## monoclinic Na4Zn3Ni9O16 in P2/m
DFT (r2SCAN) results
volume of the conventional unit cell (32 atoms): 301.1 Å³

## tetragonal Sc2CdGa2 in P4/mbm
HISS results
volume of the conventional unit cell (10 atoms): 196.8 Å³

## rutile hafnium(IV) oxide
PET-MAD-S 1.6+D3(BJ) (machine-learned potential) results
volume of the conventional unit cell (6 atoms): 74.73 Å³

## monoclinic Sr2YAgSe4 in P2/m
PET-OMAD-S (machine-learned potential) results
volume of the conventional unit cell (Z = 1): 209.7 Å³
volume per atom: 26.21 Å³

## monoclinic Ta2TeSe3 in Pm
r2SCAN+rVV10 results
volume of the conventional unit cell: 141.8 Å³
number of atoms in the cell: 6

## hexagonal Sc2GeN in P6_3/mmc
DFT (r2SCAN) results
volume of the conventional unit cell: 123.3 Å³
number of formula units Z: 2

## monoclinic Sn3Ge4Si3 in Cm
GFN1-xTB (tight binding) results
volume of the conventional unit cell: 516.8 Å³
number of formula units Z: 2

## monoclinic Sn2ZnO3 in C2/m
hybrid DFT (HSE06) results
volume of the conventional unit cell (Z = 4): 409.1 Å³